Simulation summary

Sc2Ge5 (Pmm2)
functional: r²SCAN
crystallographic density Dx: 5.20 g/cm3
ΔE vs. competing phases: 27 meV atom⁻¹
E_coh: 4.41 eV per atom
total density of states (TDOS) at EF: 0.32 per eV per atom

P-3m1 SnS2(0001) on P63mc MgTe(10-10)
functional: r2SCAN+rVV10
work of separation W_sep: 0.157 J m⁻²
shortest nearest-neighbor distance across the interface: 2.79 Å
interface dipole: -0.449 eV